{"compound": "ordered Sn0.25Ge0.75", "space_group": "Pmm2, no. 25", "system": "(010)-oriented surface, H-capped slab of thickness 13.7 Å", "method": "DFT (r2SCAN)", "z_max − z_min of the non-H nuclei in the slab [Å]": 11.04, "shortest distance between non-H atoms [Å]": 2.431}